First-principles data

Within PBEsol, PtRhV2 [#65] is found to have a mean atomic volume of 14 Å^3/atom.
Cu2AgSiS4 [#121] was studied in LDA, where its mean atomic volume equals 18 Å^3/atom.
Within optB88-vdW, Ga2Pd2LuBa [#164] is found to have a mean atomic volume of 23 Å^3/atom.
Nb6MnMg [Pm-3] was studied in rMS-RPBEl, where its mean atomic volume equals 17 Å^3/atom.
IrRuO4 [#109] was studied in vdW-DF3-opt2, where its mean atomic volume equals 11 Å^3/atom.
VSr2O3 [#164] was studied in MACE-MPA-0 (machine-learned potential) (remark: not the ground state), where its mean atomic volume equals 15 Å^3/atom.
Within r2SCAN+U+rVV10, Mo2WCl12 [#162] is found to have a mean atomic volume of 25 Å^3/atom.
NiCoRhV [#47] was studied in PBEsol, where its mean atomic volume equals 12 Å^3/atom.